## cubic Ga$_{2}$NOSc$_{6}$ (Fm$\bar{3}$m, No. 225)
r2SCAN meta-GGA results
V$_{zz}$(Sc): -5.54 ×10²¹ V/m²
Sc-site field-gradient asymmetry parameter: 0.00
Sc quadrupolar coupling magnitude: 29.5 MHz
position of the highest-frequency peak in the scandium NQR spectrum: 6.32 MHz
V$_{zz}$(Ga): 0.00 ×10²¹ V/m²
V$_{zz}$(O): 0.00 ×10²¹ V/m²

## triclinic C$_{7}$H$_{9}$NO$_{6}$S (P$\bar{1}$, No. 2)
r2SCAN+rVV10 results
V$_{zz}$(N): 2.79 ×10²¹ V/m²
N-site field-gradient asymmetry parameter: 0.36
N quadrupolar coupling magnitude: 1.38 MHz
position of the highest-frequency peak in the nitrogen NQR spectrum: 1.16 MHz
V$_{zz}$(S): 4.79 ×10²¹ V/m²
S-site field-gradient asymmetry parameter: 0.34

## orthorhombic CoCsNpS$_{3}$ (Cmcm, No. 63)
r2SCAN+rVV10 results
V$_{zz}$(Cs): 7.58 ×10²¹ V/m²
Cs-site field-gradient asymmetry parameter: 0.59
Cs quadrupolar coupling magnitude: 0.628 MHz
position of the highest-frequency peak in the cesium NQR spectrum: 0.130 MHz
V$_{zz}$(Co): 3.41 ×10²¹ V/m²
Co-site field-gradient asymmetry parameter: 0.33

## rhombohedral Co$_{9}$HfTa$_{2}$ (R$\bar{3}$m, No. 166)
r2SCAN meta-GGA results
V$_{zz}$(Hf): 17.7 ×10²¹ V/m²
Hf-site field-gradient asymmetry parameter: 0.00
Hf quadrupolar coupling magnitude: 1444 MHz
position of the highest-frequency peak in the hafnium NQR spectrum: 310 MHz
V$_{zz}$(Ta): 14.5 ×10²¹ V/m²
Ta-site field-gradient asymmetry parameter: 0.00

## tetragonal CrO$_{6}$TiZr (P4$_{2}$nm, No. 102)
r2SCAN+U results
V$_{zz}$(Cr): -8.58 ×10²¹ V/m²
Cr-site field-gradient asymmetry parameter: 0.23
Cr quadrupolar coupling magnitude: 31.1 MHz
position of the highest-frequency peak in the chromium NQR spectrum: 15.7 MHz
V$_{zz}$(Zr): 7.68 ×10²¹ V/m²
Zr-site field-gradient asymmetry parameter: 0.16

## tetragonal FrLiMnSe$_{2}$ (I$\bar{4}$m2, No. 119)
r2SCAN+rVV10 results
V$_{zz}$(Mn): 2.36 ×10²¹ V/m²
Mn-site field-gradient asymmetry parameter: 0.00
Mn quadrupolar coupling magnitude: 18.8 MHz
position of the highest-frequency peak in the manganese NQR spectrum: 5.64 MHz
V$_{zz}$(Se): 7.27 ×10²¹ V/m²
Se-site field-gradient asymmetry parameter: 0.70

## K3Sb2(NO3)2F7 (C2/m)
r2SCAN meta-GGA results
V$_{zz}$(Sb): -36.2 ×10²¹ V/m²
Sb-site field-gradient asymmetry parameter: 0.12
Sb quadrupolar coupling magnitude: 475 MHz
position of the highest-frequency peak in the antimony NQR spectrum: 142 MHz
V$_{zz}$(N): 0.22 ×10²¹ V/m²
N-site field-gradient asymmetry parameter: 0.64

## Cs2LiMnBr6 (P-3m1)
r2SCAN+U+rVV10 results
V$_{zz}$(Cs): 3.44 ×10²¹ V/m²
Cs-site field-gradient asymmetry parameter: 0.00
Cs quadrupolar coupling magnitude: 0.285 MHz
position of the highest-frequency peak in the cesium NQR spectrum: 0.061 MHz
V$_{zz}$(Li): 0.03 ×10²¹ V/m²
V$_{zz}$(Mn): -0.11 ×10²¹ V/m²

## cubic pyrochlore yttrium pyrogermanate
r2SCAN meta-GGA results
V$_{zz}$(Y): -13.3 ×10²¹ V/m²
Y-site field-gradient asymmetry parameter: 0.00
V$_{zz}$(Ge): 1.43 ×10²¹ V/m²
Ge-site field-gradient asymmetry parameter: 0.00
Ge quadrupolar coupling magnitude: 6.76 MHz
position of the highest-frequency peak in the germanium NQR spectrum: 1.13 MHz

## monoclinic KTe$_{6}$Tl$_{3}$U$_{2}$ (C2/m, No. 12)
r2SCAN+rVV10 results
V$_{zz}$(K): 1.29 ×10²¹ V/m²
K-site field-gradient asymmetry parameter: 0.72
K quadrupolar coupling magnitude: 1.88 MHz
position of the highest-frequency peak in the potassium NQR spectrum: 1.01 MHz

## monoclinic Mg$_{2}$N$_{3}$V (C2/c, No. 15)
r2SCAN meta-GGA results
V$_{zz}$(Mg): -0.092 ×10²¹ V/m²
Mg-site field-gradient asymmetry parameter: 0.54
Mg quadrupolar coupling magnitude: 0.442 MHz
position of the highest-frequency peak in the magnesium NQR spectrum: 0.126 MHz
V$_{zz}$(V): 7.52 ×10²¹ V/m²
V-site field-gradient asymmetry parameter: 0.01

## Mg2Pd4AuSb (R-3m)
r2SCAN meta-GGA results
V$_{zz}$(Mg): 0.20 ×10²¹ V/m²
Mg-site field-gradient asymmetry parameter: 0.00
Mg quadrupolar coupling magnitude: 0.985 MHz
position of the highest-frequency peak in the magnesium NQR spectrum: 0.295 MHz
V$_{zz}$(Sb): -3.53 ×10²¹ V/m²
Sb-site field-gradient asymmetry parameter: 0.00